Computed values

Task: estimate the r2SCAN meta-GGA result for Zr(AsO4)F (space group C2/m).
Answer: bulk elastic modulus 122 GPa

Task: estimate the r2SCAN meta-GGA result for NbRhAl2 (space group P4/mmm).
Answer: bulk elastic modulus 178 GPa